First-principles data

tetragonal Pt-Cu-Ga compound Pt₂CuGa in I4/mmm, No. 139 | DFT (r2SCAN) | G-modulus: 67.9 GPa | Young's modulus E: 184 GPa | Poisson ratio (ν): 0.36 | density ρ: 15.6 g/cm^3 | bulk modulus (K): 214 GPa | universal elastic anisotropy index: 0.67
ScCo4Ge6 in I-42m | DFT (r2SCAN) | G-modulus: 66 GPa | Young's modulus E: 172 GPa
tetragonal BiSc₄Si₂O₄ in I4/mmm, No. 139 | DFT (r2SCAN) | G-modulus: 44 GPa | Young's modulus E: 114 GPa
aluminum orthophosphate-31 in R3̄, No. 148 | DFT (r2SCAN) | G-modulus: 13.3 GPa | Young's modulus E: 32.1 GPa | Poisson ratio (ν): 0.21 | density ρ: 1.93 g/cm^3 | bulk modulus (K): 18.3 GPa | universal elastic anisotropy index: 5.8 [experiment: AlPO4 (berlinite, P3121): density = 2.57 g/cm³; AlPO4 (α-quartz type, P3121): shear modulus = 33.02 GPa (298 K, Hill average from single-crystal constants, ultrasonic pulse), Poisson's ratio = 0.09 (298 K, Hill average from single-crystal constants, ultrasonic pulse), bulk modulus = 29.3 GPa (298 K, adiabatic, Hill average from single-crystal constants, ultrasonic pulse)]